Computed values

| Crystal | Symmetry | Theory | Result |
|---|---|---|---|
| Al7Ru | P2/m, No. 10 | optB88-vdW | conventional cell volume 125.3 Å³; number of formula units Z 1 |
| Al3InN2As2 | P3m1, No. 156 | PET-MAD-S 1.6 (machine-learned potential) | conventional cell volume 139.8 Å³; number of formula units Z 1 |
| Cr6SiAs | Pm-3, No. 200 | MACE-MPA-0 (machine-learned potential) | conventional cell volume (Z = 1) 92.14 Å³ |
| ThSi2-type yttrium disilicide | I41/amd, No. 141 | r2SCAN | conventional cell volume (12 atoms) 230.3 Å³; volume per atom 19.19 Å³ |
| InPt2Mg | Pmm2, No. 25 | PET-OMat-S (machine-learned potential) | conventional cell volume (Z = 1) 68.67 Å³ |
| InBiSe3 | R3m, No. 160 | r2SCAN+D4 | conventional cell volume (hexagonal axes) 411.7 Å³; number of formula units Z 3 |
| GaCa4LiAs4 | Cm, No. 8 | PBE | conventional cell volume (20 atoms) 490.9 Å³ |
| TiMoTe | I4/mmm | r2SCAN | conventional cell volume (12 atoms) 235.4 Å³ |